formula	symmetry	method	result
Rh₇Cu₅	P3m1	PBEsol	unit cell volume (Z = 1) 154.1 Å³; volume per atom 12.84 Å³
MnTaN	P4/nmm	PBEsol	volume of the unit cell (Z = 2) 64.38 Å³; volume per atom 10.73 Å³
PdLaBN	P4/nmm	r2SCAN	volume of the conventional unit cell (8 atoms) 115.9 Å³
TaWN2	P-6m2	PBE	cell volume V (4 atoms) 42.48 Å³
YCuTe2	P-3m1	SCAN	volume of the unit cell (Z = 1) 102.5 Å³; volume per atom 25.64 Å³
FeNi9	P-6m2	EAM (force field)	unit cell volume 110.5 Å³; number of formula units Z 1
EuSrBr₂F₂	P4mm	r2SCAN+rVV10	unit cell volume 127.4 Å³; number of formula units Z 1
Pt₄Zr₂HfAs₄	Pm	PBEsol	unit cell volume (11 atoms) 195.6 Å³; volume per atom 17.78 Å³
TlBa₄NaN₂	R-3m	r2SCAN+rVV10	cell volume (hexagonal axes) 801.4 Å³; number of atoms in the cell 24
AlB₂N₃	Cmc2₁	r2SCAN	unit-cell volume 173.5 Å³; number of formula units Z 4; volume per atom 7.231 Å³
InRh₂Nb₂Sb	I-42d	r2SCAN	volume of the unit cell 468.5 Å³; number of formula units Z 4
ZrSc₂Ge₃	Cmcm	r2SCAN	volume of the conventional unit cell 455.0 Å³; number of formula units Z 4
VK₃Te₂Se₂	Fmm2	r2SCAN+rVV10	conventional cell volume 1085 Å³; number of atoms in the cell 32; volume per atom 33.91 Å³
InAgGd	P-62m	PET-OMat-S (machine-learned potential)	unit cell volume (Z = 3) 219.2 Å³; volume per atom 24.36 Å³
ScTiO₃	Pm-3m	PET-OMat-S (machine-learned potential)	unit cell volume 57.05 Å³; number of formula units Z 1
InGa4AlAs6	Pmm2	GFN1-xTB (tight binding)	unit-cell volume (Z = 1) 285.0 Å³